| formula | space group | case | theory | remark | result |
|---|---|---|---|---|---|
| TiNi₂Al | No. 194 | Tl incorporated on the Al sublattice (Tl(Al)), 1-in-8 replacement | DFT (PBEsol) | - | electronic density of states near the Fermi level (within about 0.4 eV) 0.692 states/eV per atom |
| Hf₂Pt₉Cu | No. 123 | - | r2SCAN meta-GGA | - | bulk modulus B 244 GPa |
| Hf₂ZnP | No. 11 | - | r2SCAN meta-GGA | - | unscreened Drude plasma frequency ħω_p 3.70 eV; minimum unscreened ħω_p over polarizations 2.40 eV; lowest plasmon excitation energy 18.67 eV; solar absorptivity of the opaque material 49 %; visible light transmission (VLT) through a 10 nm film 27 %; hyperbolic spectral bandwidth Δ(ħω) 0.00 eV |
| wurtzite GaN | P63mc | Ti on Ga's site | HSE06 hybrid DFT | further charges may be stable | full width at half maximum of the emission band at room temperature for hole capture at charge 0 0.58 eV |
| Sr₆ScRu₂O₁₂ | No. 12 | - | r2SCAN meta-GGA | - | Ru local moment 1.31 Bohr magnetons |
| ThAu₂ | No. 191 | - | r2SCAN meta-GGA | - | superconducting transition temperature for μ* = 0.10 0.28 K; superconducting transition temperature for μ* = 0.16 0.00 K |
| Al₂GeTe | No. 122 | (211) face | r2SCAN meta-GGA | - | specific surface energy 0.74 J m⁻² |
| K₂LiInAs₂ | No. 64 | - | TM | doubtful: it includes the strain energy of another functional's geometry | E_form -0.60 eV/atom |
| In3Au2Co2Sb3 | P3m1 | - | optPBE-vdW | - | E_form -0.04 eV/atom |
| GeSb2I2 | R-3m | - | HSE06+D3 | - | calculated minimum direct band gap 0.96 eV; theoretical density 5.75 g cm⁻³; E_hull (compound itself excluded from the hull) 70 meV atom⁻¹ |
| barium gallate (BaGa₂O₄) | No. 36 | (110) face, GaO₂ termination above Ba, from the bulk band edges | HSE06 hybrid DFT | - | surface ionisation energy 7.95 eV |
| CoPd₄Al₅ | No. 123 | (110) face, 8.5 Å thick film | r2SCAN meta-GGA | - | magnetic moment per atom 0.09 Bohr magnetons per atom |
| Rb₃VSe₄ | No. 217 | - | r2SCAN+rVV10 | - | E_form -1.21 eV/atom |
| YB₄(100) on top of SrMg₂Sb₂(0001) | - | - | r2SCAN+rVV10 with HSE06 band edges | this method failed a lab check: a barrier's change between two metals on one substrate | Schottky barrier height for electrons 0.76 eV; Schottky barrier height for holes 0.53 eV |
| CaSc₂PaS₆ | No. 146 | - | r2SCAN shifted to the HSE06 gap | - | calculated onset energy in excess of the band gap Eg 0.00 eV; absorption threshold for vertical transitions at α = 10 μm⁻¹ 2.14 eV; direct optical absorption coefficient α at λ = 589 nm 0.00 per μm; ideal PCE at 0.5 μm absorber thickness (direct transitions only) 18.3 % |
| AuInTe2 | I-42d | - | r2SCAN+rVV10 | - | E_form -0.25 eV/atom |